Simulation summary

Crystal  Space group  System  Method  Remark  HSE06 migration energy for vacancy-mediated O diffusion along the most favorable pathway [eV]
YFO (YFeO3)  P6_3cm, hexagonal  ion: O, by: vacancy, directions: 1  a search for hops corrected in HSE06 (with a learned potential, which alone relaxed some or all structures)  here with no correction for the supercell's size  0.92